crystal & space group & case & functional & remark & magnetic moment [μB per atom] \\
\hline
monoclinic La4CuTe3 & P2/c & - & r²SCAN+rVV10 & - & 0.07 \\
orthorhombic Tl3PuBr8 & C222 & - & r²SCAN+rVV10 & - & 0.33 \\
rhombohedral TlGdTe2 & R-3m & - & r²SCAN+rVV10 & - & 0.00 \\
Cr2C & P-3m1 & - & r2SCAN meta-GGA & - & 0.00 \\
pseudo-hollandite TlCr5Se8 & - & - & r²SCAN+rVV10 & - & 1.07 \\
trigonal Mo2IrO6 & P-3m1 & - & PBEsol+U & not the ground state & 0.44 \\
rhombohedral MgTi3O6 & R-3 & - & r²SCAN+U & - & 0.00 \\
tetragonal FePt4Cu3 & P4/mmm & - & r2SCAN meta-GGA & - & 0.53 \\
monoclinic Cr5SnS8 & Cm & - & r2SCAN meta-GGA & - & 0.00 \\
orthorhombic Yb4Cu2Sn5 & Pmmn & - & r2SCAN meta-GGA & - & 0.00 \\
cubic ScCoPdIn & F-43m & - & r2SCAN meta-GGA & - & 0.00 \\
tetragonal Zr5Fe4Co & P4/mmm & (101)-oriented surface, 9.2 Å slab & HSE06 hybrid DFT & - & 0.61 \\
rhombohedral IrRhCoNi & R3m & (11-20)-oriented surface, 7.9 Å slab & HISS & - & 1.28 \\
monoclinic TlMgRu2O8 & C2/m & - & r2SCAN meta-GGA & - & 0.25 \\
trigonal ZnVF6 & P312 & - & r²SCAN+rVV10 & - & 0.12 \\
tetragonal Fe6AlGe & P4/mmm & - & r2SCAN meta-GGA & - & 1.88 \\